Calculated properties

1. tetragonal Ba$_{2}$P in I4$_{1}$/amd, No. 141: hybrid DFT (HSE06) unit cell volume (Z = 4) 586.1 Å³, volume per atom 48.84 Å³
2. monoclinic PbCd$_{2}$Zn$_{3}$Se$_{6}$ in Cm, No. 8: PET-MAD-S 1.6 (machine-learned potential) unit cell volume 625.8 Å³, number of formula units Z 2, volume per atom 26.07 Å³
3. Ti5Mo in P-1: MACE-MPA-0 (machine-learned potential) unit cell volume 99.91 Å³, number of formula units Z 1
4. monoclinic PtCoSi$_{2}$ in P2$_{1}$, No. 4: DFT-PBE unit cell volume 102.7 Å³, number of formula units Z 2